| Formula | Symmetry | System | Method | Remark | Result |
|---|---|---|---|---|---|
| Pd9Pb | #65 | double counting: fixed, bands: pbesol, kelvin: 600 | PBEsol+DMFT at 600 K with a fixed double counting | - | magnetic-ion contribution to the states at the poorer edge of the DMFT gap (0 if there is no gap or a wide band sets it) 0.00 % |
| Ti2Fe4Al3 | #166 | double counting: fixed, bands: r2scan, kelvin: 600 | r2SCAN+DMFT at 600 K with a fixed double counting | - | magnetic-ion contribution to the states at the poorer edge of the DMFT gap (0 if there is no gap or a wide band sets it) 0.00 %; average long-lived magnetic moment of the Fe atoms from DMFT 0.29 μB |
| Cr3Zn3C | #227 | double counting: fixed, bands: pbesol, kelvin: 600 | PBEsol+DMFT at 600 K with a fixed double counting | - | magnetic-ion contribution to the states at the poorer edge of the DMFT gap (0 if there is no gap or a wide band sets it) 0.00 % |
| zeta-Fe2N | - | double counting: following, bands: pbesol, kelvin: 600 | PBEsol+DMFT at 600 K | - | magnetic-ion contribution to the states at the poorer edge of the DMFT gap (0 if there is no gap or a wide band sets it) 0.00 % |
| FePd2 | Pnma | double counting: fixed, bands: pbesol, kelvin: 600 | PBEsol+DMFT at 600 K with a fixed double counting | - | magnetic-ion contribution to the states at the poorer edge of the DMFT gap (0 if there is no gap or a wide band sets it) 0.00 %; average long-lived magnetic moment of the Fe atoms from DMFT 2.91 μB |
| Heusler Co2MnSi | #225 | double counting: fixed, kelvin: 600 | r2SCAN+DMFT at 600 K with a fixed double counting | - | magnetic-ion contribution to the states at the poorer edge of the DMFT gap (0 if there is no gap or a wide band sets it) 0.00 % |
| Ba4TiNb3O12 | #229 | double counting: following, bands: r2scan, kelvin: 600 | r2SCAN+DMFT at 600 K | - | magnetic-ion contribution to the states at the poorer edge of the DMFT gap (0 if there is no gap or a wide band sets it) 0.00 % |
| Tm2FeC4 | Ibam | - | PBEsol+DMFT at 600 K with a fixed double counting | 4f levels left out; 4f moments left out | magnetic-ion contribution to the states at the poorer edge of the DMFT gap (0 if there is no gap or a wide band sets it) 0.00 %; average long-lived magnetic moment of the Fe atoms from DMFT 0.10 μB |
| Ti7MnAl24 | P4/mmm | double counting: fixed, bands: r2scan, kelvin: 600 | r2SCAN+DMFT at 600 K with a fixed double counting | - | magnetic-ion contribution to the states at the poorer edge of the DMFT gap (0 if there is no gap or a wide band sets it) 0.00 % |
| Fe3Si | Fm-3m | - | PBEsol+DMFT at 600 K with a fixed double counting | - | magnetic-ion contribution to the states at the poorer edge of the DMFT gap (0 if there is no gap or a wide band sets it) 0.00 %; average long-lived magnetic moment of the Fe atoms from DMFT 1.24 μB |
| FeSiB | #63 | double counting: fixed, bands: pbesol, kelvin: 600 | PBEsol+DMFT at 600 K with a fixed double counting | - | magnetic-ion contribution to the states at the poorer edge of the DMFT gap (0 if there is no gap or a wide band sets it) 0.00 %; average long-lived magnetic moment of the Fe atoms from DMFT 0.62 μB |
| Ta2MnB4 | #71 | double counting: fixed, bands: r2scan, kelvin: 600 | r2SCAN+DMFT at 600 K with a fixed double counting | - | magnetic-ion contribution to the states at the poorer edge of the DMFT gap (0 if there is no gap or a wide band sets it) 0.00 % |
| CoTe2 | #205 | double counting: fixed, bands: r2scan, kelvin: 600 | r2SCAN+DMFT at 600 K with a fixed double counting | - | magnetic-ion contribution to the states at the poorer edge of the DMFT gap (0 if there is no gap or a wide band sets it) 0.00 % |
| MnCo3Ge2 | #164 | - | r2SCAN+DMFT at 600 K with a fixed double counting | - | magnetic-ion contribution to the states at the poorer edge of the DMFT gap (0 if there is no gap or a wide band sets it) 0.00 % |
| YMnC2 | #63 | double counting: fixed, bands: r2scan, kelvin: 600 | r2SCAN+DMFT at 600 K with a fixed double counting | - | magnetic-ion contribution to the states at the poorer edge of the DMFT gap (0 if there is no gap or a wide band sets it) 0.00 % |
| B2 CoAl | - | double counting: fixed, bands: r2scan, kelvin: 600 | r2SCAN+DMFT at 600 K with a fixed double counting | - | magnetic-ion contribution to the states at the poorer edge of the DMFT gap (0 if there is no gap or a wide band sets it) 0.00 % |
| Ti3Te2 | I4/mmm | - | PBEsol+DMFT at 600 K with a fixed double counting | - | magnetic-ion contribution to the states at the poorer edge of the DMFT gap (0 if there is no gap or a wide band sets it) 0.00 % |
| Cu2Sb-type MnAlGe | P4/nmm | - | r2SCAN+DMFT at 600 K with a fixed double counting | - | magnetic-ion contribution to the states at the poorer edge of the DMFT gap (0 if there is no gap or a wide band sets it) 0.00 % |
| In2Nb3S6 | #189 | - | PBEsol+DMFT at 600 K with a fixed double counting | - | magnetic-ion contribution to the states at the poorer edge of the DMFT gap (0 if there is no gap or a wide band sets it) 0.00 % |
| FeAlTiO5 | #36 | u: 12.0, double counting: following, bands: pbesol, kelvin: 600 | PBEsol+DMFT at 600 K with U = 12 eV | - | magnetic-ion contribution to the states at the poorer edge of the DMFT gap (0 if there is no gap or a wide band sets it) 0.00 % |
| NiPd5Hg4 | #123 | double counting: fixed, bands: pbesol, kelvin: 600 | PBEsol+DMFT at 600 K with a fixed double counting | - | magnetic-ion contribution to the states at the poorer edge of the DMFT gap (0 if there is no gap or a wide band sets it) 0.00 % |
| Fe2AlB2 | #65 | double counting: fixed, bands: r2scan, kelvin: 600 | r2SCAN+DMFT at 600 K with a fixed double counting | - | magnetic-ion contribution to the states at the poorer edge of the DMFT gap (0 if there is no gap or a wide band sets it) 0.00 % |
| YCo4Ir | #187 | double counting: fixed, kelvin: 600 | r2SCAN+DMFT at 600 K with a fixed double counting | - | magnetic-ion contribution to the states at the poorer edge of the DMFT gap (0 if there is no gap or a wide band sets it) 0.00 % |
| CoMnN2 | #122 | j: 1.05, double counting: following, bands: r2scan, kelvin: 600 | r2SCAN+DMFT at 600 K with J = 1.05 eV | - | magnetic-ion contribution to the states at the poorer edge of the DMFT gap (0 if there is no gap or a wide band sets it) 0.00 % |